DFT results

Calculations on BaAu4Bi [F-43m] with r2SCAN yield a colour CIELAB (L*) of 78, a colour CIELAB (a*) of 11, a colour CIELAB (b*) of -7 and a colour CIELAB (C*) of 13.
Calculations on Ba on Cs's site in CsPrS2 [R-3m] with r2SCAN+rVV10 with HSE06 band edges (remark: further charges may be stable; 4f levels left out) yield a transition level above valence band (+1/0) of 2.96 eV and a transition level below conduction band (+1/0) of 0.04 eV.
With PBEsol, we obtain for Ca₃Ag₂Al [No. 65] a lowest optical phonon at the zone centre (negative if imaginary) of 30.88 cm⁻¹.
Calculations on Hg₂ZnSe₃ [No. 9] with r2SCAN+rVV10 yield an energy of formation of -0.42 eV per atom.